When Mg4SnSi in P4/mmm is calculated with r2SCAN, the distance to the convex hull is 20 meV per atom, the E_coh per atom is 2.67 eV/atom, the density ρ is 2.88 g/cm3 and the formation energy with SOC is -0.213 eV/atom.
We ran r2SCAN+U on MgIn2VF6 in Fm-3m and found that its distance to the convex hull is 76 meV per atom and its density ρ is 4.95 g/cm3.
When divanadium pentoxide in Cmcm is calculated with r2SCAN+rVV10, the distance to the convex hull is 58 meV per atom, the E_coh per atom is 5.89 eV/atom and the density ρ is 3.09 g/cm3. Measurements on V2O5 (Pmmn) find a cohesive energy of 5.56 eV per atom and a density of 3.34 g/cm³.
When Cs2CuH3 in P6_3/mmc is calculated with r2SCAN+rVV10, the distance to the convex hull is 59 meV per atom, the E_coh per atom is 2.30 eV/atom and the density ρ is 3.89 g/cm3.
We ran r2SCAN+rVV10 on C16H12BF4FeNO2 in P-1 and found that its distance to the convex hull is 219 meV per atom, its E_coh per atom is 5.29 eV/atom and its density ρ is 1.78 g/cm3.
When Cs4AmO6 in R-3c is calculated with r2SCAN, the distance to the convex hull is 7 meV per atom, the E_coh per atom is 3.78 eV/atom, the density ρ is 5.47 g/cm3 and the formation energy with SOC is -1.881 eV/atom.
When K2Ag2PuS4 in C2/m is calculated with r2SCAN, the distance to the convex hull is 0.0 meV per atom, the E_coh per atom is 3.73 eV/atom, the density ρ is 5.05 g/cm3 and the formation energy with SOC is -1.236 eV/atom.
When C16H20O2 in P-1 is calculated with r2SCAN+rVV10, the distance to the convex hull is 133 meV per atom, the E_coh per atom is 4.80 eV/atom and the density ρ is 1.31 g/cm3.
We ran r2SCAN on Li6Ac2O5(O2) in P-1 and found that its distance to the convex hull is 40 meV per atom, its E_coh per atom is 4.81 eV/atom, its density ρ is 5.69 g/cm3 and its formation energy with SOC is -2.382 eV/atom.
We ran r2SCAN+rVV10 on Cs9Fe2Se7 in P2_13 and found that its distance to the convex hull is 0.0 meV per atom, its E_coh per atom is 3.20 eV/atom and its density ρ is 4.46 g/cm3.
We ran r2SCAN+U on ordered Ba2CrW0.5Mo0.5O6 in R-3m and found that its distance to the convex hull is 23 meV per atom and its density ρ is 7.19 g/cm3.
When Al4(P2S6)3 in C2 is calculated with r2SCAN+rVV10, the distance to the convex hull is 0.0 meV per atom, the E_coh per atom is 3.90 eV/atom and the density ρ is 2.52 g/cm3.
We ran r2SCAN on RbK(OH)Cl in P2_1/m and found that its distance to the convex hull is 19 meV per atom, its E_coh per atom is 3.35 eV/atom and its density ρ is 2.63 g/cm3.
We ran r2SCAN+rVV10 on C6H18I4N2Pb in P2_1/c and found that its distance to the convex hull is 42 meV per atom, its E_coh per atom is 3.77 eV/atom, its density ρ is 3.30 g/cm3 and its formation energy with SOC is -0.316 eV/atom.
We ran r2SCAN+rVV10 on C18H11O7PRe2 in P-1 and found that its distance to the convex hull is 308 meV per atom, its E_coh per atom is 5.53 eV/atom, its density ρ is 2.59 g/cm3 and its formation energy with SOC is -0.296 eV/atom.
When C8H16N4O2 in P2_1/c is calculated with r2SCAN+rVV10, the distance to the convex hull is 266 meV per atom, the E_coh per atom is 4.28 eV/atom and the density ρ is 1.52 g/cm3.
We ran r2SCAN on Na2TiS3 in C2/m and found that its distance to the convex hull is 0.0 meV per atom, its E_coh per atom is 4.12 eV/atom and its density ρ is 2.70 g/cm3.
We ran r2SCAN+rVV10 on C15H13Cl3N4O3S in P-1 and found that its distance to the convex hull is 308 meV per atom, its E_coh per atom is 4.83 eV/atom and its density ρ is 1.63 g/cm3.
When NaTlCa2O4 in Imma is calculated with r2SCAN, the distance to the convex hull is 28 meV per atom, the E_coh per atom is 4.52 eV/atom, the density ρ is 5.72 g/cm3 and the formation energy with SOC is -2.176 eV/atom.
When Tl2MnSnCl6 in R-3 is calculated with r2SCAN+U+rVV10, the distance to the convex hull is 42 meV per atom, the density ρ is 4.73 g/cm3 and the formation energy with SOC is -1.241 eV/atom.
We ran r2SCAN on Na2PuO3 in C2/c and found that its distance to the convex hull is 0.0 meV per atom, its E_coh per atom is 4.92 eV/atom, its density ρ is 6.69 g/cm3 and its formation energy with SOC is -2.621 eV/atom.
When C9H12O3S in P21 is calculated with r2SCAN+rVV10, the distance to the convex hull is 171 meV per atom, the E_coh per atom is 4.65 eV/atom and the density ρ is 1.45 g/cm3.
When C4H12F6N2Si in C2/c is calculated with r2SCAN+rVV10, the distance to the convex hull is 91 meV per atom, the E_coh per atom is 4.30 eV/atom and the density ρ is 1.84 g/cm3.
We ran r2SCAN+rVV10 on RbAuSe2S in C2/c and found that its distance to the convex hull is 62 meV per atom, its E_coh per atom is 3.12 eV/atom, its density ρ is 5.42 g/cm3 and its formation energy with SOC is -0.487 eV/atom.
When In2ZrSe3 in P2_1/m is calculated with r2SCAN+rVV10, the distance to the convex hull is 39 meV per atom, the E_coh per atom is 4.19 eV/atom and the density ρ is 5.69 g/cm3.
When K2EuCuCl6 in I4/mmm is calculated with r2SCAN+rVV10, the distance to the convex hull is 61 meV per atom, the E_coh per atom is 3.62 eV/atom and the density ρ is 3.08 g/cm3.
When SrInPuBr6 in P-31c is calculated with r2SCAN+U, the distance to the convex hull is 21 meV per atom and the density ρ is 4.33 g/cm3.
When Rb4MnF6 in R-3c is calculated with r2SCAN+U, the distance to the convex hull is 16 meV per atom and the density ρ is 3.97 g/cm3.
When CsScP2Se3S4 in C2 is calculated with r2SCAN+rVV10, the distance to the convex hull is 2 meV per atom, the E_coh per atom is 3.88 eV/atom and the density ρ is 3.32 g/cm3.
We ran r2SCAN+U on RbCeIn2I6 in R3 and found that its distance to the convex hull is 39 meV per atom and its density ρ is 4.05 g/cm3.
We ran r2SCAN on Ra3Y4O9 in R32 and found that its distance to the convex hull is 0.0 meV per atom, its E_coh per atom is 6.30 eV/atom, its density ρ is 6.97 g/cm3 and its formation energy with SOC is -3.401 eV/atom.
When C7H3AgN2O6 in P2_1/c is calculated with r2SCAN+rVV10, the distance to the convex hull is 531 meV per atom, the E_coh per atom is 5.02 eV/atom and the density ρ is 2.70 g/cm3.